Computed values

r²SCAN+rVV10 run on TlTaOBr₂Cl₂ in C2 finished: exfoliation energy normalised by in-plane area = 15.0 meV Å⁻², exfoliation energy = 63 meV/atom, monolayer ionization energy = 7.16 eV
r²SCAN with HSE06 band edges run on Y3AlO6 in Cmc21, Al on Y's site, site 8b at 0.19 0.39 0.04 (remark: further charges may be stable) finished: (2+/0) CTL above the VBM = 0.94 eV, (2+/0) CTL below the CBM = 5.14 eV, (0/2-) CTL above the VBM = 5.44 eV, (0/2-) CTL below the CBM = 0.63 eV
r²SCAN+rVV10 shifted to the HSE06 gap run on Sn₂SiSe₄ in Cm finished: index of refraction at 18° to the a-axis for a wavelength of 589 nm = 3.25, refractive index at 589 nm for light polarized along b = 3.68, n (λ = 589 nm, E at 47° to c) = 4.93
r²SCAN+rVV10 run on RbNaAg2Br4 in I222 finished: mean net atomic charge of Rb from Bader analysis = 0.84 e, mean net atomic charge of Na from Bader analysis = 0.87 e, mean net atomic charge of Ag from Bader analysis = 0.44 e, mean net atomic charge of Br from Bader analysis = -0.65 e
r²SCAN+rVV10 shifted to the HSE06 gap run on C₁₂H₂₂O₄ in P1̄ finished: long-wavelength index of refraction = 1.58, ε_∞ = 2.49, refractive index at a wavelength of 589 nm = 1.59, Δn (long-wavelength limit) = 0.008, double refraction for 589 nm light = 0.008, Abbe number V_d = 75
DFT-r2SCAN run on (111) Heusler LuNi₂Sn surface in Fm3̄m, Lu termination above Ni finished: workfunction = 2.74 eV
r²SCAN+U run on colquiriite-type LiCaNiF₆, neutral V_F center, F-rich finished: Δμ_tot = 1 μ_B
DFT-r2SCAN run on VRhZn in P4/nmm finished: density of states at the Fermi level = 0.47 per eV per atom
r²SCAN+rVV10 shifted to the HSE06 gap run on CaPb2Cl6 in P42/mnm finished: index of refraction at 589 nm for light polarized perpendicular to the c-axis = 1.92, index of refraction along c at a wavelength of 589 nm = 1.97
r²SCAN+rVV10 run on SnPtO₄ in P2/m, Bi_Sn center, 1 in 4 finished: theoretical electronic gap between occupied and empty levels = 0.000 eV
r²SCAN with HSE06 band edges run on KErO₂ in R3̄m, N_O center finished: PL FWHM (300 K, electron capture, initial charge 0) = 0.62 eV
DFT-r2SCAN run on (001) Y₄N₂Te₂Se surface in C2/m, Te termination above Y finished: perpendicular relaxation of the outermost tellurium atoms away from the slab's central plane = -0.17 Å
DFT-HSE06 run on BaSbO₃ in C2/m, +1.5% uniaxial strain along [001] (remark: doubtful) finished: directional harmonic mean hole mass ⟨1/m_h*⟩⁻¹ = 0.606 mₑ
DFT-r2SCAN run on HfZrCTe in P3̄m1 finished: width of the energy range where the principal components of Re ε differ in sign = 0.00 eV, mean ε2 over 800–2500 nm (interband only, no Drude term) = 30
DFT-HSE06 run on HfV₂Se₆ in C2/m finished: theoretical energy band gap = 0.00 eV
DFT-r2SCAN run on SrNiGe in Pnma finished: ΔH_f = -0.55 eV/atom
DFT-HSE06 run on CaAl₂O₄ in P2₁/m, V_Ca center finished: (1+/1-) CTL above the VBM = 0.64 eV, (1+/1-) CTL below the CBM = 6.25 eV, (1-/2-) CTL above the VBM = 0.97 eV, (1-/2-) CTL below the CBM = 5.91 eV
r²SCAN+rVV10 run on RaSr₅Te₆ in C2/m finished: distance to the convex hull = 16 meV/atom, cohesive energy E_c = 4.22 eV/atom, ρ = 5.11 g/cm^3, formation energy per atom including spin-orbit coupling = -2.009 eV/atom
r²SCAN+rVV10 run on amorphous Sn51Ga49 oxide (remark: a learned potential made the glass; this method failed its lab check; its conductivities tend to be low) finished: Allen-Feldman thermal conductivity at 600 K = 0.984 W/(m K)
r²SCAN+rVV10 run on Rh₂CuTe in Fm3̄m finished: ρ = 11.08 g/cm^3, ΔE vs. competing phases = 148 meV/atom, cohesive energy E_c = 4.63 eV/atom, total density of states (TDOS) at E_F = 0.84 per eV per atom
r²SCAN+rVV10 run on RaSr3Br8 in I4/mmm finished: electron band mass = 0.37 mₑ
r²SCAN and r²SCAN+rVV10 run on BaSrMgAs₂ in Cmc2₁ finished: static ε_r = 14.7
DFT-r2SCAN run on K₂Ag₂PdTe₃ in P4̄m2 finished: shear modulus G = 9 GPa, E = 24 GPa
OFR2 run on SrAuBi in P6₃mc (remark: doubtful: it includes the strain energy of another functional's geometry) finished: ΔH_f = -0.78 eV/atom